Formula  Space group  System  Functional  Result
Chevrel phase LiMo$_6$S$_8$  -  -  r²SCAN  real dielectric function ε$_1$(633 nm) 10; optical dielectric constant (imaginary part, 633 nm) 12
Pt2Zn3  Fdd2  -  r²SCAN  CIE 1976 lightness 77; CIELAB a* (+ red, − green) 4; yellowness (b*) 6; chroma (C*$_{ab}$) 8
Ba$_4$FePu$_3$O$_{12}$  P-1  -  r²SCAN+U  E$_f$ -3.07 eV/atom
TiV$_4$Mn$_5$  P4/mmm  -  r²SCAN  N(E$_F$) 0.47 per eV per atom
Cs$_2$VF$_4$  I4/mmm  -  HSE12  volume per atom 19.4 Å³ per atom
Mg$_5$CdO$_6$  C2/m  electrons as charge carriers  HSE06+SOC  peak τ-scaled power factor σS²/τ at 300 K 2.4 ×10¹⁰ W/(m K² s); peak τ-scaled power factor σS²/τ at 600 K 6.6 ×10¹⁰ W/(m K² s); peak τ-scaled power factor σS²/τ at 900 K 12 ×10¹⁰ W/(m K² s)
SrMg$_2$  Fd-3m  -  r²SCAN  ε$_2$ at 0.5 eV excluding the intraband (Drude) term 54; ε$_2$ at 0.75 eV excluding the intraband (Drude) term 57; ε$_2$ at 1 eV excluding the intraband (Drude) term 38; ε$_2$ at 1.25 eV excluding the intraband (Drude) term 21; ε$_2$ at 1.5 eV excluding the intraband (Drude) term 13; ε$_2$ at 2 eV excluding the intraband (Drude) term 5.4
CaYAl$_3$O$_7$  P2$_1$  -  r²SCAN shifted to the HSE06 gap  direct-transition absorption onset at α = 1 × 10⁴ cm⁻¹ 6.20 eV; computed optical absorption onset relative to E$_g$ 0.23 eV; direct-transition absorption onset at α = 10 × 10⁴ cm⁻¹ 7.11 eV; α$_{direct}$ at λ = 589 nm 0.00 per μm; theoretical maximum power conversion efficiency of a 0.5 μm thick solar cell from direct absorption 0.0 %